Simulation summary

amorphous ZrSiO4, electrons trapped by the film itself, mean over sites
functional: HSE06
remark: this method missed its lab check; a learned potential made the glass; only 3 of 6 sites gave a value; often inside a band
unrelaxed charge transition level from E_VBM, -1 → -2 in the -1 geometry: 6.10 eV
unrelaxed charge transition level, energy below E_CBM, -1 → -2 in the -1 geometry: -0.62 eV